| formula | space group | case | theory | result |
|---|---|---|---|---|
| Y2FeZnC | P4/mmm, no. 123 | uniaxial strain ε = +3.6% along [110] | vdW-DF3-opt1 | density of states within about 0.2 eV of the Fermi level 0.435 states/eV per atom; energy relative to the unstrained cell 7.124 meV/atom; uniaxial stress, positive in tension 3.870 GPa |
| Sc4PAs3 | Cmmm | +3% uniaxial strain along [010] | AM05 | density of states within about 0.2 eV of the Fermi level 0.132 states/eV per atom |
| Y2Sc2O | P4/mmm, no. 123 | - | r2SCAN-L | density of states within about 0.2 eV of the Fermi level 1.113 states/eV per atom |
| WAg7 | I4/mmm | - | v2-sregTM | density of states within about 0.2 eV of the Fermi level 0.591 states/eV per atom |
| W2Co3PtNi2 | Pmm2 | on the lattice of Fe2Co3PtNi2 | OFR2 | density of states within about 0.2 eV of the Fermi level 0.783 states/eV per atom |
| Os4Al3Si | P4/mmm, no. 123 | - | PBEsol+SOC | density of states within about 0.2 eV of the Fermi level 0.538 states/eV per atom |
| FeSi-type RhSn | - | under 4.5 GPa | DFT-r2SCAN | density of states within about 0.2 eV of the Fermi level 0.260 states/eV per atom |
| Ti2Co3Al | P4/mmm, no. 123 | - | DFT-r2SCAN | density of states within about 0.2 eV of the Fermi level 0.383 states/eV per atom; spin polarisation near the Fermi level 79.75 %; largest spin moment on one atom 1.272 μB |
| ZrTaSe2Te2 | P3m1, no. 156 | using the ZrPtSe2Te2 cell parameters | r2SCAN+rVV10 | density of states within about 0.2 eV of the Fermi level 0.541 states/eV per atom |
| ordered LuTe0.5S0.5 | R-3m, no. 166 | - | r2SCAN+rVV10+SOC | density of states within about 0.2 eV of the Fermi level 0.318 states/eV per atom; mean Fermi velocity 3.874 10⁵ m/s |
| Co2Cu3Al3 | Pmmm, no. 47 | - | DFT (LDA) | density of states within about 0.2 eV of the Fermi level 0.544 states/eV per atom; spin polarisation near the Fermi level -1.40 %; largest spin moment on one atom 0.205 μB |
| Mn3Sb | Cmcm, no. 63 | using the Mn3As cell parameters | DFT-r2SCAN | density of states within about 0.2 eV of the Fermi level 0.642 states/eV per atom; spin polarisation near the Fermi level -25.67 %; largest spin moment on one atom 3.753 μB |
| NiGaO3 | P63/mmc, no. 194 | +1% biaxial strain in (11-20), no Poisson relaxation | DFT-PBEsol | density of states within about 0.2 eV of the Fermi level 0.258 states/eV per atom; spin polarisation near the Fermi level 99.21 %; largest spin moment on one atom 0.772 μB; energy relative to the unstrained cell 2.533 meV/atom; mean in-plane stress, positive in tension 3.994 GPa |
| Mg3Ni2PdGa3 | P-6 | +2% uniaxial strain along [11-20] | DFT (LDA) | density of states within about 0.2 eV of the Fermi level 0.442 states/eV per atom |
| SnPt2Se6 | P-3m1 | +1.5% biaxial strain in the (0001) plane, other dimensions held | r2SCAN+D3(BJ) | density of states within about 0.2 eV of the Fermi level 0.095 states/eV per atom; energy relative to the unstrained cell 6.174 meV/atom; mean in-plane stress, positive in tension 2.813 GPa |
| Mo2VC2 | R-3m, no. 166 | using the Ta2VC2 cell parameters | MS1 | density of states within about 0.2 eV of the Fermi level 0.673 states/eV per atom |